{"compound": "CdMgAl2Ga2O8", "space_group": "Imm2", "method": "LDA", "remark": "doubtful", "mh* (harmonic average over directions) [m_0]": 1.144}
{"compound": "2H-tin(IV) sulfide", "method": "LDA", "mh* (harmonic average over directions) [m_0]": 0.609}
{"compound": "antifluorite dirubidium selenide", "space_group": "Fm-3m", "method": "rSCAN", "remark": "doubtful", "mh* (harmonic average over directions) [m_0]": 2.648}
{"compound": "PbZrO3 (lead zirconium oxide)", "space_group": "Amm2", "system": "(001) in-plane biaxial strain of +2%, no out-of-plane cell relaxation", "method": "GGA-PBE", "remark": "doubtful", "mh* (harmonic average over directions) [m_0]": 0.674}
{"compound": "InAl2P2As", "space_group": "I-4m2", "system": "on the lattice of GaAl2P2As", "method": "SCAN", "mh* (harmonic average over directions) [m_0]": 0.293}
{"compound": "zinc-blende ZnS", "method": "AM05", "mh* (harmonic average over directions) [m_0]": 0.374, "experimental value": "hole mass = 0.59 m_e (zincblende, 300 K)"}
{"compound": "K4Li4Te3S", "space_group": "I4mm", "method": "GGA-PBEsol", "remark": "doubtful", "mh* (harmonic average over directions) [m_0]": 0.698}
{"compound": "wurtzite beryllium sulphide", "method": "GGA-PBEsol", "mh* (harmonic average over directions) [m_0]": 0.573, "modulus of rigidity (Hill average) [GPa]": 65.11, "polycrystalline Young's modulus (Hill) [GPa]": 159.7, "elastic stiffness constant C11 [GPa]": 191.0, "elastic stiffness constant C12 [GPa]": 57.65}
{"compound": "Mo4S3Se4Te", "space_group": "P3m1", "method": "optB88-vdW", "remark": "doubtful: the gap is so narrow that the bands may be inverted", "mh* (harmonic average over directions) [m_0]": 1.334}
{"compound": "Cs3HI2", "space_group": "P4/mmm", "method": "PBE+D3(BJ)", "mh* (harmonic average over directions) [m_0]": 2.228}
{"compound": "In2AlN3", "space_group": "P-3m1", "system": "+2.4% uniaxial strain along [0001], other dimensions held", "method": "revPBE", "mh* (harmonic average over directions) [m_0]": 0.688}
{"compound": "zinc-blende gallium(III) phosphide", "space_group": "F-43m", "method": "PW91", "mh* (harmonic average over directions) [m_0]": 0.205, "experimental value": "hole mass = 0.5 m_e (298 K)"}
{"compound": "Al3AsSb2", "space_group": "P3m1", "system": "[0001] axis strained uniaxially by +1.5%", "method": "LAK", "mh* (harmonic average over directions) [m_0]": 0.216, "ΔE vs. the undeformed cell [meV per atom]": 2.187, "uniaxial normal stress (compression negative) [GPa]": 1.657}
{"compound": "LaCuOSe", "space_group": "P4/nmm", "system": "-1.5% biaxial strain in the (110) plane", "method": "LDA", "mh* (harmonic average over directions) [m_0]": 0.544, "experimental value": "LaCuOSe (P4/nmm): hole mass = 1.6 m_e (film, 1.7e+21 carriers per cm³, Mg-doped, degenerate, Drude analysis with Hall data, free-carrier absorption)"}
{"compound": "ordered AlP0.5Sb0.5", "space_group": "P-4m2", "system": "+1.5% [001] uniaxial strain, lateral dimensions fixed", "method": "PBE+D3", "mh* (harmonic average over directions) [m_0]": 0.235}
{"compound": "w-aluminium nitride", "system": "+1% equibiaxial strain in (10-10)", "method": "PBE+D4", "mh* (harmonic average over directions) [m_0]": 0.665, "ΔE vs. the undeformed cell [meV per atom]": 2.515, "average in-plane stress (σxx + σyy)/2 (tensile > 0) [GPa]": 3.966}
{"compound": "Ga2AlBN4", "space_group": "P-42m", "method": "r2SCAN+D4", "mh* (harmonic average over directions) [m_0]": 0.612}
{"compound": "BaFCl", "space_group": "P4/nmm", "system": "using the SrFCl cell parameters", "method": "AM05", "mh* (harmonic average over directions) [m_0]": 1.135}
{"compound": "ordered In0.25Al0.75P", "space_group": "P-4m2", "system": "using the InGa3P4 cell parameters", "method": "rSCAN", "mh* (harmonic average over directions) [m_0]": 0.339}
{"compound": "ordered Mg0.2Zn0.8O", "space_group": "R3m", "method": "r²SCAN", "mh* (harmonic average over directions) [m_0]": 0.707}
{"compound": "antiperovskite Ca3NBi", "space_group": "Pm-3m", "method": "LDA", "mh* (harmonic average over directions) [m_0]": 0.102}
{"compound": "HgZn3Se2Te2", "space_group": "Pmm2", "system": "[100] axis strained uniaxially by +1.5%", "method": "GGA-PBEsol", "mh* (harmonic average over directions) [m_0]": 0.096, "ΔE vs. the undeformed cell [meV per atom]": 1.029, "uniaxial normal stress (compression negative) [GPa]": 0.877}
{"compound": "YGaN2", "space_group": "P3m1", "method": "LDA", "remark": "doubtful", "mh* (harmonic average over directions) [m_0]": 6.706}
{"compound": "Ga2AlN3", "space_group": "Imm2", "method": "r2SCAN+D4", "mh* (harmonic average over directions) [m_0]": 0.496}
{"compound": "Ge3SnSi2N8", "space_group": "Pm", "method": "GGA-PBEsol", "remark": "doubtful", "mh* (harmonic average over directions) [m_0]": 1.717}
{"compound": "ordered Sn0.5Ge0.5Se", "system": "sheet, strained +2.4% along both in-plane axes", "method": "GLLB-SC", "mh* (harmonic average over directions) [m_0]": 0.430}
{"compound": "zinc-blende indium(III) phosphide", "system": "(001) in-plane biaxial strain of +1.5%, no out-of-plane cell relaxation", "method": "GGA-PBEsol", "mh* (harmonic average over directions) [m_0]": 0.080, "ΔE vs. the undeformed cell [meV per atom]": 5.004, "average in-plane stress (σxx + σyy)/2 (tensile > 0) [GPa]": 2.063, "experimental value": "unstrained InP (F-43m): hole mass = 0.4 m_e (averaged)"}
{"compound": "cubic strontium tin oxide", "method": "PBE+U", "remark": "doubtful", "mh* (harmonic average over directions) [m_0]": 1.008}
{"compound": "HgZn2Te3", "space_group": "P6_3mc", "method": "PBE+D3(BJ)", "mh* (harmonic average over directions) [m_0]": 0.117}
{"compound": "B2NP", "space_group": "P-4m2", "method": "rSCAN", "mh* (harmonic average over directions) [m_0]": 0.279}
{"compound": "HgF2", "space_group": "Fm-3m", "system": "at 6 GPa", "method": "r²SCAN", "mh* (harmonic average over directions) [m_0]": 2.278}
{"compound": "NaNCO", "space_group": "R3m", "system": "(0001) in-plane biaxial strain of +2%, no out-of-plane cell relaxation", "method": "r²SCAN", "mh* (harmonic average over directions) [m_0]": 2.458, "ΔE vs. the undeformed cell [meV per atom]": 1.372, "average in-plane stress (σxx + σyy)/2 (tensile > 0) [GPa]": 1.020}